Calculated properties

BS2 (Cm) by r²SCAN with independent particles and HSE06's gap → IPA optical dielectric constant 4.15, Abbe number 16.8, variation of the optical absorption onset with polarisation 0.18 eV, optical absorption coefficient α at 589 nm 0.00 per μm
B3N6NaSr4 (Im-3m), gap: HSE06, wavelength: 589, thickness: 500 by r²SCAN with independent particles and HSE06's gap → IPA optical dielectric constant 3.84
AgLaOTe (P4/nmm), gap: HSE06, wavelength: 589, thickness: 500 by PBE with independent particles and HSE06's gap → IPA optical dielectric constant 7.84
AsPSiZn (I2_12_12_1) by r²SCAN+rVV10 with independent particles and HSE06's gap → IPA optical dielectric constant 9.67, variation of the optical absorption onset with polarisation 0.08 eV, photovoltaic efficiency limit for an absorber thickness of 500 nm 5.6 %, optical absorption coefficient α at 589 nm 0.02 per μm